Simulation summary

| crystal | symmetry | system | experiment | theory | result |
|---|---|---|---|---|---|
| monoclinic Ca4Ag5Sn3 | Cm | - | - | r²SCAN | electrons per atom (filled shells, Ag 4d) 9.9; band centre from the Fermi level (filled shells, Ag 4d) -5.11 eV; electrons per atom (filled shells, Sn 5s) 1.6; band centre from the Fermi level (filled shells, Sn 5s) -7.54 eV; electrons per atom (filled shells, Sn 5p) 3.7; band centre from the Fermi level (filled shells, Sn 5p) -2.37 eV |
| V5Se4 | C2/m | - | - | r²SCAN | mean linear thermal expansion (100 K) 8.0 ppm/K; mean linear thermal expansion (200 K) 12.0 ppm/K; mean linear thermal expansion (300 K) 13.1 ppm/K; mean linear thermal expansion (400 K) 13.5 ppm/K; mean linear thermal expansion (500 K) 13.7 ppm/K; mean linear thermal expansion (700 K) 13.8 ppm/K |
| rhombohedral In3Al2N4As | R3m | (10-10) in-plane biaxial strain of -1% | - | HSE | volume 15 Å³/atom |
| delafossite AgScO2(01-12) | - | top layer O, then AgSc | - | r²SCAN | filled surface states above valence top 0.13 eV; tensile surface stress averaged over directions 0.2 N/m |
| Cd in place of Ga at the interface of InAs on GaSb(001) | - | 1.33×10¹⁴ per cm² | - | r²SCAN | segregation energy (from the interior of GaSb) -0.03 eV |
| orthorhombic ZnAlON(010) | Pmc21 | top layer O, then Al | - | r²SCAN | calculated gap at face 2.48 eV |
| Cs4(HSeO4)2(H3AsO4)(SeO4) | P21 | - | - | r²SCAN | bulk modulus 18 GPa |
| orthorhombic CsNa2P | Pmmn | - | - | r²SCAN+rVV10 | electron density of states mass 0.18 m_e; effective density of conduction states at 300 K 1.9e+18 per cm³; distance to the next conduction band 0.55 eV; hole mass 1.4 m_e; hole density of states mass 2.3 m_e; effective density of valence states at 300 K 8.7e+19 per cm³ |
| cubic RuSi2 | Fm-3m | - | RuSi2 (phase not stated): formation enthalpy -16 kcal/mol (298 K) | HSE | energy of formation -0.3 eV/atom |
| half-Heusler MgAuSn | F-43m | - | - | r²SCAN | shear modulus 30.2 GPa; Young's modulus 80.3 GPa; Poisson ratio 0.33; density 8.46 g/cm³; hydrostatic bulk modulus 79.5 GPa; universal anisotropy index 0.13 |
| VCoRu3Al3 | R-3m | - | - | r²SCAN | energy of formation -0.6 eV/atom |
| Cs2MoI6 | Fm-3m | - | - | HSE | sizes of the largest moments within atomic spheres (Mo) 1.73 μB |
| TlBiO2 | P2/c | - | - | r²SCAN | shear modulus 12 GPa; Young's modulus 30 GPa |
| Ba2Ag2NiO2Se2 | I4/mmm | - | - | r²SCAN | energy above hull 62 meV/atom; cohesive energy 4.26 eV/atom; density 6.89 g/cm³ |
| tetragonal silver zinc tin sulfide (Ag2ZnSnS4) | I-4 | (103) surface, top layer S, then Zn and, on the other side, top layer Sn, then S | - | r²SCAN | mean surface energy 0.53 J/m²; mean tensile surface stress averaged over directions 0.1 N/m |
| hexagonal Ta6O13(TeO3)2 | P63/m | - | - | r²SCAN+rVV10 | energy above hull 0.0 meV/atom; cohesive energy 6.74 eV/atom; density 7.90 g/cm³; formation energy with spin-orbit coupling -2.685 eV/atom |
| rhombohedral rubidium bromate (RbBrO3) | R3m | - | - | r²SCAN | electrons per atom (filled shells, Rb 4p) 6.0; band centre from the valence band top (filled shells, Rb 4p) -8.33 eV; electrons per atom (filled shells, Br 4p) 2.4; band centre from the valence band top (filled shells, Br 4p) -5.71 eV; electrons per atom (filled shells, O 2p) 4.8; band centre from the valence band top (filled shells, O 2p) -1.92 eV |
| cubic lanthanum bismuthide (LaBi) | Fm-3m | (110) surface, top layer LaBi, then LaBi | - | r²SCAN+rVV10 | tensile surface stress averaged over directions 0.8 N/m |
| orthorhombic gallium bismuthide (GaBi) | Fmmm | - | - | r²SCAN+rVV10 | colour CIELAB (L*) 93; colour CIELAB (a*) -1; colour CIELAB (b*) 2; colour CIELAB (C*) 3 |
| orthorhombic CaRh3Si2 | Imma | - | - | r²SCAN | unscreened plasma energy of free electrons 4.41 eV; least unscreened plasma energy over polarisations 2.13 eV; plasmonic quality −ε1/ε2 at 633 nm 0.07; sunlight absorbed by an opaque piece 43 %; daylight through a 10 nm film 30 %; mean interband ε2 from 800 to 2500 nm 23 |
| WMoO6 | P21/c | (001) surface | - | r²SCAN+rVV10 | surface semilocal ionisation energy 8.74 eV; surface semilocal electron affinity 7.33 eV |
| CaCdUF8 | I-4m2 | - | - | r²SCAN+U | net moment 0.2 μB/atom |
| BaNb(PO4)2 | C2/m | - | - | r²SCAN | quadrupole coupling size (Nb) 70.3 MHz; highest NQR line (Nb) 11.3 MHz; field gradient Vzz (P) -3.07 ×10²¹ V/m²; field gradient's asymmetry (P) 0.60 |
| orthorhombic Hf2Se3S | Pmn21 | - | - | r²SCAN+rVV10 shifted to the HSE06 gap | refractive index at long wavelengths 2.99; electronic permittivity 8.97; refractive index at 589 nm 3.76; birefringence at long wavelengths 0.529; birefringence at 589 nm 1.130; onset of direct absorption at 1 per μm 2.19 eV |
| Hf6Cu7Zn16 | Fm-3m | - | - | r²SCAN | density 10.05 g/cm³; energy above competing phases -18 meV/atom; cohesive energy 3.32 eV/atom; states at Fermi level 0.46 per eV per atom |
| tetragonal LiPd2In | I4/mmm | - | - | r²SCAN | unscreened plasma energy of free electrons 6.82 eV; least unscreened plasma energy over polarisations 5.85 eV; plasmonic quality −ε1/ε2 at 633 nm 0.87; sunlight absorbed by an opaque piece 30 %; daylight through a 10 nm film 38 %; width of hyperbolic range 0.00 eV |
| Li2C2O2N8·4H2O | P-1 | - | - | r²SCAN+rVV10 | shear modulus 12.0 GPa; Young's modulus 31.7 GPa; Poisson ratio 0.32; density 1.85 g/cm³; hydrostatic bulk modulus 24.4 GPa; universal anisotropy index 5.5 |
| Li6BaPt6 | Immm | - | - | r²SCAN | density 10.36 g/cm³; energy above competing phases 5 meV/atom; cohesive energy 4.19 eV/atom; states at Fermi level 0.30 per eV per atom |
| monoclinic C3Se2Cl4 | P21/m | - | - | r²SCAN+rVV10 | electron mass (along b) 1.9 m_e; electron mass (at 5° from the normal to the ab plane) 1.9 m_e; electron mass (at 5° from a) 16 m_e |
| trigonal KMgNiIO6 | P312 | - | - | r²SCAN | site moments (Ni) 1.64 μB; site moments (O) 0.05 μB |
| triclinic ZrS2I2 | P-1 | 2D form, 3-layer | - | rVV10 | surface electron affinity 4.8 eV |
| tetragonal Y2Ir3PtGe4 | P-4m2 | - | - | r²SCAN | volume 18 Å³/atom |